DFT-r2SCAN gives Ti$_6$AuSb(110) (Pm$\bar{3}$, cubic) a surface energy σ of 2.00 J/m^2. MS0 gives MgScPtAu(110) (F$\bar{4}$3m, cubic) (d$_{slab}$ = 11.5 Å) (remark: doubtful: it includes the strain energy of another functional's geometry) a surface energy σ of 1.29 J/m^2. SG4 predicts that Sc$_6$BiO$_{12}$(10$\bar{1}$1) (R$\bar{3}$, rhombohedral) (d$_{slab}$ = 11.9 Å) (remark: doubtful: it includes the strain energy of another functional's geometry) has a surface energy σ of 1.22 J/m^2. DFT-r2SCAN predicts that Sc$_2$AuZn$_{16}$(01$\bar{1}$2) (R3m, rhombohedral) has a surface energy σ of 1.21 J/m^2. DFT-r2SCAN gives ZrOsP(11$\bar{2}$1) (P$\bar{6}$2m, hexagonal) a surface energy σ of 1.69 J/m^2. DFT-r2SCAN gives Cs$_2$TiMo$_3$O$_{12}$(100) (C2, monoclinic) a surface energy σ of 0.10 J/m^2. DFT-r2SCAN predicts that CaAl$_2$Se$_2$S$_2$(001) (Cccm, orthorhombic) (top layer a half-occupied layer of Ca, then Se) has a surface energy σ of 0.38 J/m^2. DFT-r2SCAN gives the (0001) surface of Zn8GaTi7F48 (R-3) a surface energy σ of 0.42 J/m^2. DFT-r2SCAN gives CrSi$_{11}$O$_{25}$(001) (P2, monoclinic) (NM calculation) a surface energy σ of 1.58 J/m^2. DFT-r2SCAN gives NaTbSi$_2$O$_6$(010) (P$\bar{1}$, triclinic) a surface energy σ of 1.25 J/m^2. HSEsol+SOC gives BaPtZn$_3$(100) (I4mm, tetragonal) (d$_{slab}$ = 4.4 Å) (remark: doubtful: it includes the strain energy of another functional's geometry) a surface energy σ of 0.76 J/m^2.